DFT results

1. IrO(OH) (space group R3m): r2SCAN+rVV10 unit cell volume (hexagonal axes) 112.7 Å³, number of atoms in the cell 12
2. ScAl$_{2}$B$_{2}$N$_{5}$ (space group Imm2): GGA-PBEsol unit cell volume 180.9 Å³, number of atoms in the cell 20
3. Ni$_{5}$Sn$_{2}$ (space group P4/mmm): HSE unit cell volume 97.01 Å³, number of atoms in the cell 7
4. Ag7Ga (space group Fmmm): r²SCAN unit cell volume (Z = 4) 546.7 Å³
5. Mg$_{3}$Sb$_{2}$ (space group P-3m1): GGA-PBEsol unit cell volume 128.8 Å³, number of atoms in the cell 5
6. WCr$_{2}$PtC (space group P4/mmm): GGA-PBEsol unit cell volume (Z = 1) 60.37 Å³
7. Ca$_{2}$TiPtO$_{6}$ (space group I4/m): r²SCAN unit cell volume 228.2 Å³, number of atoms in the cell 20, volume per atom 11.41 Å³
8. In2TeO6 (space group Cmce): r²SCAN unit cell volume (36 atoms) 436.5 Å³